| formula | space group | system | method | remark | result |
|---|---|---|---|---|---|
| GaLiMo2O8 | No. 2 | - | r2SCAN | - | shear modulus 32 GPa; Young's modulus 81 GPa |
| MnSb2Yb | No. 129 | Cd_Sb (8-fold site), 1 in 16 | MS1 | doubtful: it includes the strain energy of another functional's geometry | substitution energy 0.4 eV |
| Ca11Cu4In9 | Cmmm | - | r2SCAN | - | field gradient Vzz (Cu) 6.41 ×10²¹ V/m²; field gradient's asymmetry (Cu) 0.67; quadrupole coupling size (Cu) 34.1 MHz; highest NQR line (Cu) 18.3 MHz |
| BaF6MoTl | No. 163 | - | r2SCAN+U | - | formation energy -3.0 eV/atom |
| SiV5 | No. 65 | at 3 GPa | HISS | - | density of states within about 0.2 eV of the Fermi level 0.474 states/eV per atom |
| Bi2CoMnO6 | No. 146 | - | r2SCAN+U, averaged at 300 K | - | mean hole mass 3.11 mₑ |
| NaPN2 | Fd-3m | - | HSE06 | - | theoretical band gap 1.6 eV |
| ordered CsI0.75Cl0.25 | No. 65 | - | r2SCAN+rVV10 | - | mean Bader charge (Cs) 0.82 e; mean Bader charge (I) -0.81 e; mean Bader charge (Cl) -0.87 e |
| Bi2NiO6Ti | No. 146 | - | r2SCAN+U shifted to the HSE06 gap | - | refractive index at long wavelengths 2.44; electronic permittivity 5.95; refractive index at 589 nm 2.55; birefringence at long wavelengths 0.090; birefringence at 589 nm 0.113; Abbe number 17 |
| Co2NiSn | No. 123 | - | HSE06 | - | volume 13 Å³/atom |
| ZrGeSe3S | Cmc21 | at 600 K | r2SCAN+rVV10 | - | median free path (heat carriers) 23 nm; median speed (heat carriers) 2.1 km/s; median lifetime (heat carriers) 10 ps |
| m-lanthanum vanadate | - | - | HSE06 | - | magnetic moment 0.0 μB/atom |
| ZrO2 (zirconium oxide) | No. 29 | Ce_Zr | r2SCAN with HSE06 band edges | further charges may be stable | zero phonon line (hole capture at charge -1) 3.68 eV; mean phonon energy (hole capture at charge -1) 74 meV; emission peak if radiative (hole capture at charge -1) 2.79 eV |
| Ge6MoV2 | No. 21 | - | r2SCAN | - | electrons per atom (filled shells, Ge 4p) 2.7; band centre from the Fermi level (filled shells, Ge 4p) -4.45 eV |
| C16H12Br2N4O | No. 43 | - | r2SCAN+rVV10 | - | field gradient Vzz (O) -13.2 ×10²¹ V/m²; field gradient's asymmetry (O) 0.86; quadrupole coupling size (O) 8.14 MHz; highest NQR line (O) 2.20 MHz; field gradient Vzz (Br) 76.7 ×10²¹ V/m²; field gradient's asymmetry (Br) 0.10 |
| Pd3Si2 | No. 11 | (010) surface | r2SCAN | - | work function 4.8 eV |